Computed values

| formula | space group | case | method | remark | result |
|---|---|---|---|---|---|
| TaLaCa2O6 | Pc, No. 7 | - | DFT (r2SCAN) | - | strongest Raman line 753 cm-1; strongest Raman line percent of area 14; strongest Raman line efficiency 58 ×10⁻⁹ per cm per sr; total Raman efficiency 420 ×10⁻⁹ per cm per sr; mean electronic permittivity 4.11 |
| Sn12EuNa10 | I-43m, No. 217 | - | r2SCAN and PBEsol+U | - | highest polar longitudinal frequency 169 cm-1 |
| ZnFe6 | Fmmm, No. 69 | - | DFT (r2SCAN) | - | volume 12 Å³/atom |
| Fm-3m Li2Se(110) with an I-4 Zr3Te(101) overlayer | - | - | r2SCAN+rVV10 with HSE06 band edges | this method failed a lab check: a barrier's change between two metals on one substrate | electron barrier 0.87 eV; hole barrier 2.81 eV |
| LaCoIrO6 | P312 | - | hybrid DFT (HSE06) | - | electronic permittivity 6.37; refractive index 2.52; birefringence 0.370; reflectance below the gap 0.187; electronic polarisability 17.6 Å³ per formula unit |
| Hg0.0625Zn0.9375Se/MgS heterojunction on GaAs(110) | - | - | HSE06 with spin–orbit coupling | - | electron barrier from the first layer into the second 0.762 eV; hole barrier from the first layer into the second 1.693 eV; calculated first layer's gap 2.078 eV; calculated second layer's gap 4.532 eV |
| AlRhFeHf | F-43m, No. 216 | - | DFT (r2SCAN) | without LO-TO splitting | highest zone-center phonon frequency 294 cm-1 |
| ScRhAu | P63/mmc | - | DFT (r2SCAN) | - | density 11.4 g/cm³ |
| Al3Ag2Y2 | C2/m, No. 12 | - | DFT (r2SCAN) | - | mean Bader charge (Y) 1.59 e; mean Bader charge (Ag) -1.76 e; mean Bader charge (Al) 0.12 e |
| TlCl2 | I41/a | - | r2SCAN+rVV10 | - | electron density of states mass 3.3 m_e; effective density of conduction states at 300 K 1.5e+20 per cm³; distance to the next conduction band 0.30 eV; hole mass 6.2 m_e; hole density of states mass 9.4 m_e; effective density of valence states at 300 K 7.3e+20 per cm³ |
| C14H10N2OS | Pc, No. 7 | - | r2SCAN+rVV10 | - | field gradient Vzz (O) 13.1 ×10²¹ V/m²; field gradient's asymmetry (O) 0.38; quadrupole coupling size (O) 8.12 MHz; highest NQR line (O) 2.37 MHz; field gradient Vzz (S) 16.7 ×10²¹ V/m²; field gradient's asymmetry (S) 0.85 |
| MnFrSb | P4/nmm, No. 129 | substitutional Ge impurity at the Sb site, 1 out of 8 | r2SCAN+rVV10 | - | substitution energy 1.5 eV |
| Sn2P2O12S | Cc, No. 9 | - | r2SCAN shifted to the HSE06 gap | - | onset of direct absorption at 1 per μm 6.08 eV; calculated onset above band gap 0.79 eV; onset of direct absorption at 10 per μm 6.64 eV; direct absorption at 589 nm 0.00 per μm; efficiency of an ideal solar cell 0.5 μm thick by direct absorption 0.0 % |
| TiTe | Pnma | - | DFT (r2SCAN) | - | lowest optical phonon at the zone centre (negative if imaginary) 77.68 cm⁻¹ |
| CoZn13/diamond(100) interface | - | - | r2SCAN with HSE06 band edges | this method failed its lab check | electron barrier 4.79 eV; hole barrier 0.50 eV |
| Pm-3m YMg(100) on Fd-3m ZnGa2O4(100) | - | - | r2SCAN+rVV10 with HSE06 band edges | this method failed a lab check: a barrier's change between two metals on one substrate | electron barrier 0.31 eV; hole barrier 4.11 eV |
| Sn2Ge2Se3Te | Pm, No. 6 | +4.5% [010] uniaxial strain | rVV10 | - | lowest optical phonon at the zone centre (negative if imaginary) 19.87 cm⁻¹ |
| GaAl2PAs2 | P3m1 | - | DFT-PBEsol | - | volume 22 Å³/atom |
| W4MoN5 | P-6m2 | - | MACE-MPA-0 (machine-learned potential) | - | elastic constant C44 189.8 GPa; Poisson's ratio (Hill average) 0.307; longitudinal speed of sound in a polycrystal 7.066 km/s; transverse speed of sound in a polycrystal 3.729 km/s; elastic Debye temperature 578.8 K |
| melt-quenched amorphous Ga40O60 | - | substitutional Ta impurity at the Ga site, mean across sites | hybrid DFT (HSE06) | this method failed its lab check; a learned potential made the glass; often metastable | transition level above valence band (+2/+1) 3.83 eV; transition level below conduction band (+2/+1) -0.08 eV; transition level above valence band (+1/0) 3.78 eV; transition level below conduction band (+1/0) -0.05 eV; transition level above valence band (+2/0) 3.81 eV; transition level below conduction band (+2/0) -0.08 eV |
| Au2CuMg | Fm-3m, No. 225 | - | DFT (r2SCAN) | - | states at Fermi level with spin-orbit coupling 0.28 per eV per atom |
| melt-quenched amorphous In2O3-Ga2O3-SnO2 (23 mol% Ga2O3 and 23 mol% SnO2, balance In2O3) | - | - | r2SCAN+rVV10 | a learned potential made the glass | mean Born charge (Ga) 3.00 e; mean Born charge (In) 3.28 e; mean Born charge (O) -2.11 e; mean Born charge (Sn) 4.05 e |
| Ca3Si2P4 | P21/c, No. 14 | substitutional Ni impurity at the Si site | r2SCAN, against HSE06's band edges | - | defect's acceptor level, above the valence-band top 0.49 eV; defect's deepest level, from the nearer band edge 0.49 eV |
| AuIr2La6Te3 | C2/m, No. 12 | - | r2SCAN+rVV10 | - | plasma frequency 2.55 eV; rms Fermi velocity 3.27 ×10⁵ m/s; resistivity times mean free path 27.3 ×10⁻¹⁶ Ω m²; lowest plasma frequency 2.17 eV; highest plasma frequency 2.75 eV; resistivity times mean free path along best axis 24.7 ×10⁻¹⁶ Ω m² |